[HSE06 hybrid DFT] a-O-Zr (33.3 at.% Zr, balance O), Co_i (remark: this method failed its lab check; a learned potential made the glass): σ of ε(+3/+2) − E_VBM over sites = 0.33 eV, σ of ε(+2/+1) − E_VBM over sites = 0.19 eV, σ of ε(+1/0) − E_VBM over sites = 0.26 eV
[HSE06 hybrid DFT] a-O-La-Hf (18.2 at.% La and 18.2 at.% Hf, balance O), C_O (remark: this method failed its lab check; a learned potential made the glass): σ of ε(+2/+1) − E_VBM over sites = 0.25 eV, σ of ε(+1/0) − E_VBM over sites = 0.33 eV, σ of ε(0/-1) − E_VBM over sites = 0.55 eV, σ of ε(-1/-2) − E_VBM over sites = 0.33 eV, σ of ε(+1/-1) − E_VBM over sites = 0.38 eV, σ of ε(0/-2) − E_VBM over sites = 0.40 eV
[HSE06 hybrid DFT] a-O-Nb (28.6 at.% Nb, balance O), S_O (remark: this method failed its lab check; a learned potential made the glass): σ of ε(+2/+1) − E_VBM over sites = 0.27 eV, σ of ε(+1/0) − E_VBM over sites = 0.16 eV, σ of ε(0/-1) − E_VBM over sites = 0.19 eV, σ of ε(+2/0) − E_VBM over sites = 0.17 eV
[HSE06 hybrid DFT] a-O-Ga (40 at.% Ga, balance O), N_i (remark: this method failed its lab check; a learned potential made the glass; often metastable): σ of ε(-1/-2) − E_VBM over sites = 0.52 eV
[HSE06 hybrid DFT] a-Si-N-O (40 at.% N and 20 at.% O, balance Si), C_O (remark: this method failed its lab check in oxides; a learned potential made the glass): σ of ε(+2/+1) − E_VBM over sites = 0.83 eV, σ of ε(+1/0) − E_VBM over sites = 0.83 eV, σ of ε(0/-1) − E_VBM over sites = 0.49 eV, σ of ε(-1/-2) − E_VBM over sites = 0.55 eV, σ of ε(+2/0) − E_VBM over sites = 0.77 eV, σ of ε(+1/-1) − E_VBM over sites = 0.55 eV
[HSE06 hybrid DFT] a-O-Hf-Si (16.7 at.% Hf and 16.7 at.% Si, balance O), Cl_O (remark: this method failed its lab check; a learned potential made the glass; the carrier often lies away from the defect): σ of ε(0/-1) − E_VBM over sites = 0.60 eV, σ of ε(+1/-1) − E_VBM over sites = 0.40 eV
[HSE06 hybrid DFT] a-O-La-Al (20 at.% La and 20 at.% Al, balance O), B_Al (remark: this method failed its lab check; a learned potential made the glass; the carrier often lies away from the defect): σ of ε(0/-1) − E_VBM over sites = 0.26 eV
[HSE06 hybrid DFT] a-O-Zr-Si (16.7 at.% Zr and 16.7 at.% Si, balance O), Sb_Si (remark: this method failed its lab check; a learned potential made the glass): σ of ε(+1/0) − E_VBM over sites = 0.27 eV, σ of ε(0/-1) − E_VBM over sites = 0.22 eV, σ of ε(+1/-1) − E_VBM over sites = 0.23 eV